First-principles data

r²SCAN+rVV10 gives trigonal BaSn2Te3 (P-3m1) a ratio of bulk modulus to shear modulus of 1.71, a longitudinal acoustic velocity of 3.50 km s⁻¹, a speed of sound (transverse waves) of 2.01 km s⁻¹, a Debye velocity of 2.23 km s⁻¹, a Debye temperature (ΘD) of 202 K and a κL,min of 0.39 W/(m·K). r2SCAN meta-GGA gives trigonal Ga2AlP2As (P3m1) (+3.6% (0001) biaxial strain) an out-of-plane strain normal to (0001) of -1.479 %. HISS gives Ge_Mo× in tetragonal WMoGeSi3 (P4/mmm) (periodic cell with 48 atoms) an electronic density of states near the Fermi level (within about 0.4 eV) of 0.134 states/eV per atom. r2SCAN meta-GGA gives alpha-CdSO4 an electron DOS effective mass of 0.44 m₀, a Nc at 300 K of 7.4e+18 cm⁻³, an energy distance from the lowest conduction band to the next of 1.35 eV, a hole effective mass mp* of 4.4 m₀, a valence-band density-of-states effective mass of 8.8 m₀ and an effective density of states in the valence band at 300 K of 6.5e+20 cm⁻³. HSE06 hybrid DFT predicts that rhombohedral Ca3MgMnO6 (R-3c) has a calculated energy gap of 4.38 eV. PBE0 gives Mg on Zn's site next to S on O's site in wurtzite ZnO (P63mc) (remark: the host may rearrange around S_O(+2)) an Eb (Mg_Zn× + S_O•• -> (Mg_Zn–S_O)••, positive means attraction) of -0.34 eV. r²SCAN+rVV10 with HSE06 band edges gives Zn_Mg in orthorhombic MgZnSe2 (Pmn21) (in the growth limit that most favours this defect) a formation energy with the Fermi level at midgap of -0.02 eV. r²SCAN+U gives Mg2VO3 (P-3m1) an energy above the ground-state hull of 0.0 meV/atom and a crystallographic density Dx of 4.28 g/cm³. r²SCAN with HSE06 band edges gives Sn_Sb in stephanite (Ag5SbS4) (in the growth limit that most favours this defect) (remark: further charges may be stable) a formation energy with the Fermi level at midgap of 0.51 eV. DFT (PBEsol) predicts that hexagonal ScSH (P-6m2) has an average volume per atom of 12.0 Å3/atom. r²SCAN+rVV10 predicts that trigonal Rb3AgHg2Cl8 (P-3m1) has a hole eff. mass (ab plane) of 1.6 m₀ and a hole effective mass along the c axis of 12 m₀. rVV10 predicts that Hf3Te5Se (R3) has a bulk elastic modulus of 29 GPa. r²SCAN with spin–orbit coupling gives electrons in KTlCl4 (I41/a) a 600 K Seebeck coefficient when doped to 1e+18 carriers per cubic centimeter of -549 uV/K, a 600 K Seebeck coefficient when doped to 1e+19 carriers per cubic centimeter of -352 uV/K, a 600 K Seebeck coefficient when doped to 1e+20 carriers per cubic centimeter of -173 uV/K and a 600 K Seebeck coefficient when doped to 1e+21 carriers per cubic centimeter of -64 uV/K. r2SCAN meta-GGA gives trigonal Ba2PtSn6 (P-3m1) a (ρλ)_max (worst transport axis) of 29.2 ×10⁻¹⁶ Ω m². BEEF-vdW gives the tetragonal NiAu2In(100) surface (I4/mmm) (4.0 Å slab) (remark: doubtful: it includes the strain energy of another functional's geometry) an E_surf of 0.69 J/m². r²SCAN+rVV10 gives tetragonal MgHgTe2 (P-4m2) an average electron effective mass of 0.11 m₀. r2SCAN meta-GGA predicts that Sr2Ni4SnGe3 (P-4m2) has a 4s orbital population per Ge atom (occupied states) of 1.6, an occupied Ge 4s band centre relative to EF of -8.78 eV, a 4p orbital population per Ge atom (occupied states) of 3.3 and an occupied Ge 4p band centre relative to EF of -3.02 eV. r²SCAN+rVV10 predicts that orthorhombic Ag2SnGeTe4 (Fmm2) has a shear modulus μ of 12.6 GPa, a tensile modulus of 33.8 GPa, a Poisson's ratio ν of 0.34, a crystallographic density Dx of 6.01 g/cm³ and a hydrostatic bulk modulus of 32.8 GPa. r2SCAN meta-GGA gives cubic CaMgAgGa (F-43m) a real permittivity ε′ at 633 nm of -15 and an imaginary part of the dielectric constant at a wavelength of 633 nm of 14. HSE06 hybrid DFT gives rhombohedral BaCaIrGa (R3m) (remark: doubtful: it includes the strain energy of another functional's geometry) a ΔHf of -0.46 eV atom⁻¹. DFT (PBEsol) gives the (11-20) surface of δ-Pd2Al3 (P-3m1) (4.2 Å film) an E_surf of 1.53 J/m². r²SCAN+U gives monoclinic Y2NiCoO6 (P21/c) a Ni magnetic moment of 1.56 Bohr magnetons and a Co magnetic moment of 1.32 Bohr magnetons. HSE06 hybrid DFT gives the Va_O–Si_Al center in corundum (Al2O3) (remark: Si_Al–v_O can rearrange into a lower defect) an Eb (Fermi energy at the valence band edge, positive means attraction) of -0.81 eV, an Eb (Fermi energy at mid-gap, positive means attraction) of 0.25 eV and an Eb (neutral pair from neutral constituents, positive means attraction) of 1.40 eV. MACE-MPA-0+D3(BJ) (machine-learned potential) gives monoclinic SnPtS3Se (Cm) (+3% uniaxial strain parallel to [001]) a lowest zone-centre optic mode frequency (negative when imaginary) of 85.82 cm-1. r²SCANh predicts that Bi2Ti2O7 (P41212) has a total magnetic moment per atom of 0.00 μB/atom. r2SCAN meta-GGA predicts that orthorhombic CoGe2 (Cmce) has an average volume per atom of 14.1 Å3/atom. r2SCAN meta-GGA predicts that Va_Nb× in orthorhombic Nb3B4 (Immm) (2a site (0, 0, 0), Nb-rich conditions) has an unrelaxed E_form of 3.51 eV and a change in total magnetic moment of 0.0 Bohr magnetons. r2SCAN meta-GGA predicts that BaLaO (P4/nmm) has an electronic density of states near the Fermi level (within about 0.2 eV) of 1.159 states/eV per atom. r²SCAN with spin–orbit coupling gives electron transport in tetragonal PtSe (P42/mmc) (remark: The undoped crystal's own electrons and holes change the coefficient by 10 μV/K or more up to 10¹⁸ per cm³ at 300 K, up to 10¹⁹ at 600 K and up to 10²⁰ at 900 K, and the second set's often at heavier doping and lower temperature too. Those values, of which some even have their sign reversed, hang on the gap, and on giving electrons and holes the same relaxation time. r2SCAN usually makes a gap too narrow. HSE06 gives these bands a gap of 1.07 eV) a largest ratio of power factor to scattering time at 300 K of 5.7 ×10¹⁰ W/(m K² s), a largest ratio of power factor to scattering time at 600 K of 20 ×10¹⁰ W/(m K² s) and a largest ratio of power factor to scattering time at 900 K of 41 ×10¹⁰ W/(m K² s). DFT (PBEsol) predicts that tetragonal WPtRh (I4mm) (remark: without LO-TO splitting) has a top zone-centre optical mode of 228 cm-1. r2SCAN meta-GGA predicts that tetragonal AgRh2F11 (I4/mcm) has a ratio of bulk modulus to shear modulus of 4.03, a longitudinal acoustic velocity of 3.44 km s⁻¹, a speed of sound (transverse waves) of 1.49 km s⁻¹, a Debye velocity of 1.68 km s⁻¹, a Debye temperature (ΘD) of 205 K and a κL,min of 0.60 W/(m·K). HSE06 hybrid DFT gives tetragonal Sc2N (I41/amd) a maximum absolute site-projected moment within Sc spheres of 0.18 Bohr magnetons.